Calculations on the (101) surface of Ti2Cr [I4/mmm] (14.5 Å film) with r2SCAN meta-GGA yield a vacuum work function of 3.49 eV.

Calculations on the (10-10) facet of Fe1 Ga1 [R-3m] with r2SCAN meta-GGA yield a vacuum work function of 4.51 eV.